First-principles data

We ran r²SCAN on Y5Mg4Ru4 (I4/m) and found that its Ru quadrupolar coupling magnitude is 11.4 MHz and its highest nuclear quadrupole resonance frequency of ruthenium is 3.10 MHz.

When Sc6AsSe3 (P21/m) is calculated with r²SCAN, the density ρ is 4.48 g/cm3, the signed distance to the hull of all other phases (positive above) is 88 meV atom⁻¹, the cohesive energy per atom is 4.82 eV/atom and the N(EF) is 0.52 per eV per atom.